* NbPo₂H in R3m, #160: HSE06+D3 unit cell volume (hexagonal axes) 255.7 Å³, number of atoms in the cell 12
* CuSn₄ in Ccce, #68: BLYP unit-cell volume (20 atoms) 553.6 Å³
* ZnSiAs2 in P-42c: r²SCAN unit cell volume 343.2 Å³, number of atoms in the cell 16, volume per atom 21.45 Å³
* TaVW in I4mm: r²SCAN cell volume V (6 atoms) 94.08 Å³
* Sc₂ZrInN in P4/mmm, #123: PBEsol volume of the unit cell (Z = 1) 86.90 Å³
* PrFe₂Co₃Si₃ in Cmcm, #63: PBE conventional cell volume 507.6 Å³, number of formula units Z 4, volume per atom 14.10 Å³
* Ga3AlN4 in P3m1: PBEsol volume of the unit cell 89.11 Å³, number of formula units Z 1, volume per atom 11.14 Å³
* BiGaSb₂S₆ in R3m, #160: LDA unit cell volume (hexagonal axes, Z = 3) 654.8 Å³, volume per atom 21.83 Å³
* MgCuP in P4/nmm: PBEsol unit-cell volume 88.71 Å³, number of atoms in the cell 6, volume per atom 14.79 Å³
* C₃₄H₂₈N₆O₂ in P1̄, #2: r²SCAN+rVV10 cell volume (70 atoms) 644.7 Å³
* Mg2SSe in R-3m: PBEsol volume of the conventional unit cell (hexagonal axes, 12 atoms) 225.5 Å³
* ordered Hf₀.₅Zr₀.₅MoO₄ in C222, #21: PBEsol conventional cell volume 320.6 Å³, number of atoms in the cell 24
* bcc indium: PBE+D3 volume of the conventional unit cell (2 atoms) 53.98 Å³
* ordered Sc₀.₅In₀.₁₂₅Al₀.₃₇₅N in P2/m, #10: PBEsol volume of the unit cell (16 atoms) 165.9 Å³
* ordered K₀.₅Li₀.₅NbO₃ in R3, #146: r²SCAN cell volume V (hexagonal axes, 30 atoms) 375.9 Å³, volume per atom 12.53 Å³
* GeZrO₃ in R3m, #160: MACE-MPA-0 (machine-learned potential) cell volume (hexagonal axes, Z = 3) 227.1 Å³